* Ga5N3Se3 in Pmm2: DFT-r2SCAN conventional cell volume 179.2 Å³, number of formula units Z 1
* CuF2 in Pbca: DFT-r2SCAN conventional cell volume 131.6 Å³, number of atoms in the cell 12
* PtSbSe in #198: DFT-r2SCAN conventional cell volume 261.1 Å³, number of formula units Z 4, volume per atom 21.76 Å³
* LuO2 in C2/m: r2SCAN+D4 conventional cell volume 144.3 Å³, number of formula units Z 4, volume per atom 12.03 Å³
* KBiTi2O6 in #143: DFT-HSE06 conventional cell volume (10 atoms) 164.2 Å³
* L12 CrPt3: DFT (LDA) conventional cell volume 56.30 Å³, number of atoms in the cell 4
* AuNiSn4 in P4/mmm: AM05 conventional cell volume (Z = 1) 133.4 Å³
* FePtP in #129: rev-vdW-DF2 conventional cell volume 77.02 Å³, number of formula units Z 2
* WTeO6 in #225: DFT-r2SCAN conventional cell volume 430.1 Å³, number of formula units Z 4
* α-nickel(II) sulfide in #194: DFT-PBEsol conventional cell volume (4 atoms) 50.95 Å³, volume per atom 12.74 Å³
* Re3SnC in #221: PET-OMat-S (machine-learned potential) conventional cell volume (Z = 1) 71.97 Å³
* LiNbO3-type MgTiO3 in R3c: rigid-ion Morse (force field) conventional cell volume (hexagonal axes, 30 atoms) 308.6 Å³, volume per atom 10.29 Å³
* Sr2MnO3 in #71: SevenNet-0 (machine-learned potential) conventional cell volume 188.3 Å³, number of atoms in the cell 12
* TiO2 in P42/nmc: revPBE conventional cell volume (Z = 2) 63.86 Å³
* RbTlHfF6 in #149: PET-MAD-S 1.6 (machine-learned potential) conventional cell volume (Z = 1) 188.9 Å³
* Hg2O in P-1: rev-vdW-DF2 conventional cell volume (Z = 2) 118.2 Å³